Calculations on ZrRh5Zn2 in I4/mmm, tetragonal with DFT-r2SCAN yield a nearest neighbours (Rh–Zn) of 2.60 Å, a nearest neighbours (Rh–Rh) of 2.75 Å and a nearest neighbours (Zr–Rh) of 2.75 Å. With DFT-r2SCAN, we obtain for La2Au15Sn2 in R-3m, rhombohedral a permittivity at 633 nm (ε1) of -6.2 and a permittivity at 633 nm (ε2) of 14. With r2SCAN+rVV10, we obtain for the (001) surface of MgGeBi2 in I-42d a surface energy of 0.51 J/m². With DFT-r2SCAN, we obtain for TaW3B4 in Pmm2, orthorhombic a mean interband ε2 from 800 to 2500 nm of 44. With r2SCAN+rVV10, we obtain for Cl3F in Cmc21 an electron density of states mass of 5.5 m_e, an effective density of conduction states at 300 K of 3.2e+20 per cm³, a distance to the next conduction band of 0.00 eV, a hole mass of 3.5 m_e, a hole density of states mass of 3.7 m_e and an effective density of valence states at 300 K of 1.8e+20 per cm³. With DFT-r2SCAN, we obtain for La2Rh4Ge3 in Cmce a resistivity times mean free path along worst axis of 39.2 ×10⁻¹⁶ Ω m². With DFT-r2SCAN, we obtain for Ti6BP2 in P-62m, hexagonal a density of states within about 0.4 eV of the Fermi level of 0.417 states/eV per atom. With rev-vdW-DF2, we obtain for GaS2 in P-1, triclinic an energy of formation of -0.56 eV per atom. With DFT-r2SCAN, we obtain for AgZnGa4 in P2/c, monoclinic an interband ε2 (0.5 eV) of 177, an interband ε2 (0.75 eV) of 104, an interband ε2 (1 eV) of 72, an interband ε2 (1.25 eV) of 51, an interband ε2 (1.5 eV) of 40 and an interband ε2 (2 eV) of 30. Calculations on Ca3Ni2Ge4 in C2/m, monoclinic with DFT-r2SCAN yield a states at the Fermi level per eV per atom of its element (Ca 3d) of 0.26, a states at the Fermi level per eV per atom of its element (Ni 3d) of 0.50, a states at the Fermi level per eV per atom of its element (Ge 4s) of 0.023 and a states at the Fermi level per eV per atom of its element (Ge 4p) of 0.35. Calculations on Ca2LaIrO6 in P2_1/c, monoclinic with DFT-r2SCAN yield a sizes of spin moments (with spin-orbit coupling, Ir) of 0.77 μB, a sizes of spin moments (with spin-orbit coupling, O) of 0.09 μB and a net spin moment (with spin-orbit coupling) of 1.79 μB per formula unit. Calculations on Nb3CoB7 in Cmcm, orthorhombic with DFT-r2SCAN yield an interband ε2 (0.5 eV) of 89, an interband ε2 (0.75 eV) of 62, an interband ε2 (1 eV) of 47, an interband ε2 (1.25 eV) of 41, an interband ε2 (1.5 eV) of 35 and an interband ε2 (2 eV) of 25.